DFT results

V3O4F2 (space group Pmn21) by r2SCAN+U -> ratio of bulk to shear moduli (K/G) 2.17, longitudinal wave velocity 8.31 km s⁻¹, transverse speed of sound 4.44 km s⁻¹, average sound velocity 4.96 km s⁻¹, Debye temperature (ΘD) 673 K, minimum lattice contribution to the thermal conductivity 2.0 W m⁻¹ K⁻¹
Ca4CoNi2C5 (space group C2/m) by r2SCAN -> ratio of bulk to shear moduli (K/G) 2.53, longitudinal wave velocity 6.01 km s⁻¹, transverse speed of sound 3.06 km s⁻¹, average sound velocity 3.42 km s⁻¹, Debye temperature (ΘD) 408 K, minimum lattice contribution to the thermal conductivity 1.1 W m⁻¹ K⁻¹
Bi2Cu2Al2S3Cl8 (space group P6_3/m) by r2SCAN+rVV10 -> ratio of bulk to shear moduli (K/G) 2.21, longitudinal wave velocity 3.41 km s⁻¹, transverse speed of sound 1.81 km s⁻¹, average sound velocity 2.02 km s⁻¹, Debye temperature (ΘD) 207 K, minimum lattice contribution to the thermal conductivity 0.46 W m⁻¹ K⁻¹
CrV3O10 (space group P-4m2) by r2SCAN+U+rVV10 -> ratio of bulk to shear moduli (K/G) 1.76, longitudinal wave velocity 5.98 km s⁻¹, transverse speed of sound 3.40 km s⁻¹, average sound velocity 3.78 km s⁻¹, Debye temperature (ΘD) 488 K, minimum lattice contribution to the thermal conductivity 1.3 W m⁻¹ K⁻¹
CoNi2Ga3 (space group P4/mmm) by r2SCAN (remark: metallic, and in good metals electrons carry most of the heat) -> ratio of bulk to shear moduli (K/G) 2.69, longitudinal wave velocity 5.42 km s⁻¹, transverse speed of sound 2.70 km s⁻¹, average sound velocity 3.03 km s⁻¹, Debye temperature (ΘD) 395 K, minimum lattice contribution to the thermal conductivity 1.2 W m⁻¹ K⁻¹
ZrOsSi (space group Pnma) by r2SCAN (remark: metallic, and in good metals electrons carry most of the heat) -> ratio of bulk to shear moduli (K/G) 1.96, longitudinal wave velocity 5.84 km s⁻¹, transverse speed of sound 3.22 km s⁻¹, average sound velocity 3.59 km s⁻¹, Debye temperature (ΘD) 422 K, minimum lattice contribution to the thermal conductivity 1.1 W m⁻¹ K⁻¹
K2Ge(IO3)6 (space group R-3) by r2SCAN -> ratio of bulk to shear moduli (K/G) 1.36, longitudinal wave velocity 3.48 km s⁻¹, transverse speed of sound 2.12 km s⁻¹, average sound velocity 2.34 km s⁻¹, Debye temperature (ΘD) 281 K, minimum lattice contribution to the thermal conductivity 0.70 W m⁻¹ K⁻¹
La3Cu2Ag4 (space group C2/m) by r2SCAN (remark: metallic, and in good metals electrons carry most of the heat) -> ratio of bulk to shear moduli (K/G) 4.10, longitudinal wave velocity 3.34 km s⁻¹, transverse speed of sound 1.43 km s⁻¹, average sound velocity 1.62 km s⁻¹, Debye temperature (ΘD) 168 K, minimum lattice contribution to the thermal conductivity 0.42 W m⁻¹ K⁻¹